According to HSE06, half-Heusler LiMgSb in F-43m has a calculated bandgap of 1.68 eV. According to HSE06, hexagonal Ga3B3N4Sb2 in P-6m2, hexagonal has a calculated bandgap of 0.00 eV. At the HSE06@PBE level, matlockite-type SrFCl in P4/nmm shows a calculated bandgap of 7.34 eV. According to r2SCAN, cubic Ni3SbH in Pm-3m, cubic has a calculated bandgap of 0.00 eV.